Calculated properties

- trigonal NpPdBaO6 [P-31c, #163]: r²SCAN electron effective mass 5.30 m_e
- orthorhombic TiMgCsF6 [Imma, #74]: r2SCAN+U electron effective mass 9.60 m_e